DFT results

We ran PBEsol+D3(BJ) on monoclinic Sn5GeAs6 in Cm, monoclinic (remark: doubtful: it includes the strain energy of another functional's geometry) and found that its energy of mixing ΔE_mix (reference states: GeAs and SnAs, both in space group C2/m) is 7.124 meV per atom.